At the r2SCAN with spin-orbit coupling level, PdK2C2 in P-3m1 shows a Rashba character of the spin texture around the conduction band minimum in r²SCAN of 0.00 % and a valley splitting at the valence band maximum (r2SCAN) of 0.000 meV.